| Crystal | Space group | Theory | Result |
|---|---|---|---|
| Ni1 Pd4 Rh1 | C2/m | r2SCAN | spontaneous magnetization 0.48 T; spin polarization P at the Fermi energy -49 % |
| Ba2 O28 P6 Zn1 | C2/c | r2SCAN | ΔE_hull 89 meV per atom; cohesive energy of the solid 4.64 eV atom⁻¹; theoretical density 2.46 g/cc |